r²SCAN + SOC gives tetragonal Tm2CdGe2 (P4/mbm, #127) (remark: The undoped crystal's own electrons and holes change the coefficient by 10 μV/K or more up to 10²¹ per cm³ at 300 K, up to 10²¹ at 600 K and up to 10²¹ at 900 K, and the second set's often at heavier doping and lower temperature too. Those values, of which some even have their sign reversed, hang on the overlap, and on giving electrons and holes the same relaxation time. r2SCAN can close a real gap. In the DFT code and without spin-orbit coupling, HSE06 gives these bands no gap) an intrinsic charge-carrier density (ni, 300 K) of 1.3e+21 cm⁻³, an intrinsic charge-carrier density (ni, 600 K) of 1.4e+21 cm⁻³ and an intrinsic charge-carrier density (ni, 900 K) of 1.4e+21 cm⁻³. r²SCAN + SOC predicts that AlSiSe (R-3m) has an intrinsic charge-carrier density (ni, 900 K) of 2e+16 cm⁻³. HSE06 + SOC predicts that monoclinic Au3GeP7 (P2_1/m, #11) has an intrinsic charge-carrier density (ni, 300 K) of 2e+19 cm⁻³, an intrinsic charge-carrier density (ni, 600 K) of 4.6e+19 cm⁻³ and an intrinsic charge-carrier density (ni, 900 K) of 8.2e+19 cm⁻³. r²SCAN + SOC predicts that tetragonal SrTiN2 (P4/nmm, #129) (remark: The undoped crystal's own electrons and holes change the coefficient by 10 μV/K or more up to 10¹⁸ per cm³ at 900 K, and the second set's often at heavier doping and lower temperature too. Those values hang on the gap, and on giving electrons and holes the same relaxation time. r2SCAN usually makes a gap too narrow. HSE06 gives these bands a gap of 1.94 eV) has an intrinsic charge-carrier density (ni, 600 K) of 1.4e+15 cm⁻³ and an intrinsic charge-carrier density (ni, 900 K) of 1.1e+17 cm⁻³. r²SCAN + SOC predicts that orthorhombic Ba2PdH4 (Pnma, #62) has an intrinsic charge-carrier density (ni, 900 K) of 5.7e+15 cm⁻³. r²SCAN + SOC predicts that monoclinic Ge2SeS (P2_1/m, #11) (remark: The undoped crystal's own electrons and holes change the coefficient by 10 μV/K or more up to 10¹⁸ per cm³ at 900 K, and the second set's often at heavier doping and lower temperature too. Those values hang on the gap, and on giving electrons and holes the same relaxation time. r2SCAN usually makes a gap too narrow. HSE06 gives these bands a gap of 1.52 eV) has an intrinsic charge-carrier density (ni, 600 K) of 1e+15 cm⁻³ and an intrinsic charge-carrier density (ni, 900 K) of 1.1e+17 cm⁻³. r²SCAN + SOC predicts that rhombohedral CaLaBiTe (R3m, #160) (remark: The undoped crystal's own electrons and holes change the coefficient by 10 μV/K or more up to 10¹⁹ per cm³ at 300 K, up to 10¹⁹ at 600 K and up to 10²⁰ at 900 K, and the second set's often at heavier doping and lower temperature too. Those values, of which some even have their sign reversed, hang on the gap, and on giving electrons and holes the same relaxation time. r2SCAN usually makes a gap too narrow. HSE06 gives these bands a gap of 0.14 eV) has an intrinsic charge-carrier density (ni, 300 K) of 1.1e+18 cm⁻³, an intrinsic charge-carrier density (ni, 600 K) of 1.1e+19 cm⁻³ and an intrinsic charge-carrier density (ni, 900 K) of 3.2e+19 cm⁻³. r²SCAN + SOC predicts that hexagonal KMo3Se3 (P6_3/m, #176) (remark: The undoped crystal's own electrons and holes change the coefficient by 10 μV/K or more up to 10²⁰ per cm³ at 300 K, up to 10²⁰ at 600 K and up to 10²⁰ at 900 K, and the second set's often at heavier doping and lower temperature too. Those values, of which some even have their sign reversed, hang on the overlap, and on giving electrons and holes the same relaxation time. r2SCAN can close a real gap. HSE06 gives these bands no gap) has an intrinsic charge-carrier density (ni, 300 K) of 4e+19 cm⁻³, an intrinsic charge-carrier density (ni, 600 K) of 6.7e+19 cm⁻³ and an intrinsic charge-carrier density (ni, 900 K) of 1.1e+20 cm⁻³. r²SCAN + SOC predicts that rhombohedral arsenic telluride (remark: The undoped crystal's own electrons and holes change the coefficient by 10 μV/K or more up to 10¹⁸ per cm³ at 300 K, up to 10¹⁹ at 600 K and up to 10²⁰ at 900 K, and the second set's often at heavier doping and lower temperature too. Those values, of which some even have their sign reversed, hang on the gap, and on giving electrons and holes the same relaxation time. r2SCAN usually makes a gap too narrow. HSE06 gives these bands a gap of 0.38 eV) has an intrinsic charge-carrier density (ni, 300 K) of 1.3e+17 cm⁻³, an intrinsic charge-carrier density (ni, 600 K) of 5e+18 cm⁻³ and an intrinsic charge-carrier density (ni, 900 K) of 2.6e+19 cm⁻³. r²SCAN+U + SOC gives monoclinic Ca2W3O8 (Cm, #8) an intrinsic charge-carrier density (ni, 900 K) of 3e+16 cm⁻³. r²SCAN + SOC predicts that monoclinic Bi3In5S12 (C2/m, #12) has an intrinsic charge-carrier density (ni, 900 K) of 3e+16 cm⁻³. r²SCAN + SOC predicts that triclinic CuP10 (P-1, #2) (remark: The undoped crystal's own electrons and holes change the coefficient by 10 μV/K or more up to 10¹⁸ per cm³ at 900 K, and the second set's often at heavier doping and lower temperature too. Those values hang on the gap, and on giving electrons and holes the same relaxation time. r2SCAN usually makes a gap too narrow. HSE06 gives these bands a gap of 1.67 eV) has an intrinsic charge-carrier density (ni, 600 K) of 3.4e+15 cm⁻³ and an intrinsic charge-carrier density (ni, 900 K) of 2.6e+17 cm⁻³. DFT-HSE06 gives hexagonal NdCdGa (P-62m, #189) an intrinsic charge-carrier density (ni, 300 K) of 2.7e+20 cm⁻³, an intrinsic charge-carrier density (ni, 600 K) of 3.1e+20 cm⁻³ and an intrinsic charge-carrier density (ni, 900 K) of 3.9e+20 cm⁻³. HSE06 + SOC gives antiperovskite Ba3SnO an intrinsic charge-carrier density (ni, 300 K) of 4e+18 cm⁻³, an intrinsic charge-carrier density (ni, 600 K) of 1.7e+19 cm⁻³ and an intrinsic charge-carrier density (ni, 900 K) of 3.9e+19 cm⁻³. r²SCAN + SOC gives Heusler Ru2TiSn (Fm-3m, #225) (remark: The undoped crystal's own electrons and holes change the coefficient by 10 μV/K or more up to 10¹⁹ per cm³ at 300 K, up to 10¹⁹ at 600 K and up to 10²⁰ at 900 K, and the second set's often at heavier doping and lower temperature too. Those values hang on the gap, and on giving electrons and holes the same relaxation time. HSE06 gives these bands a gap of 0.66 eV) an intrinsic charge-carrier density (ni, 300 K) of 2.8e+18 cm⁻³, an intrinsic charge-carrier density (ni, 600 K) of 3.1e+19 cm⁻³ and an intrinsic charge-carrier density (ni, 900 K) of 9e+19 cm⁻³. r²SCAN + SOC predicts that NiAs-type MgTe (P63/mmc) (remark: The undoped crystal's own electrons and holes change the coefficient by 10 μV/K or more up to 10¹⁸ per cm³ at 900 K, and the second set's often at heavier doping and lower temperature too. Those values hang on the gap, and on giving electrons and holes the same relaxation time. r2SCAN usually makes a gap too narrow. HSE06 gives these bands a gap of 1.24 eV) has an intrinsic charge-carrier density (ni, 600 K) of 5.6e+14 cm⁻³ and an intrinsic charge-carrier density (ni, 900 K) of 4.7e+16 cm⁻³. r²SCAN + SOC gives rhombohedral Zn3InGaO6 (R3m, #160) an intrinsic charge-carrier density (ni, 900 K) of 4.7e+15 cm⁻³. r²SCAN + SOC gives monoclinic AgAlP2Se6 (C2, #5) an intrinsic charge-carrier density (ni, 900 K) of 8.2e+15 cm⁻³. HSE06 + SOC gives trigonal Ba3Mg2Cu2P4 (P-3m1, #164) an intrinsic charge-carrier density (ni, 600 K) of 8.3e+16 cm⁻³ and an intrinsic charge-carrier density (ni, 900 K) of 1.5e+18 cm⁻³. HSE06 + SOC predicts that K2AgBi (Cmcm) has an intrinsic charge-carrier density (ni, 600 K) of 1.2e+15 cm⁻³ and an intrinsic charge-carrier density (ni, 900 K) of 8.9e+16 cm⁻³. r²SCAN + SOC predicts that delafossite AgInO2 (R-3m) (remark: The undoped crystal's own electrons and holes change the coefficient by 10 μV/K or more up to 10¹⁸ per cm³ at 600 K and up to 10¹⁹ at 900 K, and the second set's often at heavier doping and lower temperature too. Those values, of which some even have their sign reversed, hang on the gap, and on giving electrons and holes the same relaxation time. r2SCAN usually makes a gap too narrow. HSE06 gives these bands a gap of 1.61 eV) has an intrinsic charge-carrier density (ni, 600 K) of 1.3e+17 cm⁻³ and an intrinsic charge-carrier density (ni, 900 K) of 2.3e+18 cm⁻³. r²SCAN + SOC predicts that rhombohedral CsGa7 (R-3m, #166) (remark: The undoped crystal's own electrons and holes change the coefficient by 10 μV/K or more up to 10²⁰ per cm³ at 300 K, up to 10²⁰ at 600 K and up to 10²⁰ at 900 K, and the second set's often at heavier doping and lower temperature too. Those values, of which some even have their sign reversed, hang on the overlap, and on giving electrons and holes the same relaxation time. r2SCAN can close a real gap. HSE06 gives these bands no gap) has an intrinsic charge-carrier density (ni, 300 K) of 6.2e+20 cm⁻³, an intrinsic charge-carrier density (ni, 600 K) of 6.3e+20 cm⁻³ and an intrinsic charge-carrier density (ni, 900 K) of 6.6e+20 cm⁻³. HSE06 + SOC gives tetragonal silver indium selenide an intrinsic charge-carrier density (ni, 600 K) of 1.8e+15 cm⁻³ and an intrinsic charge-carrier density (ni, 900 K) of 7.5e+16 cm⁻³. HSE06 + SOC predicts that hexagonal BaZnPb (P6_3/mmc, #194) has an intrinsic charge-carrier density (ni, 300 K) of 1.6e+20 cm⁻³, an intrinsic charge-carrier density (ni, 600 K) of 1.9e+20 cm⁻³ and an intrinsic charge-carrier density (ni, 900 K) of 2.5e+20 cm⁻³.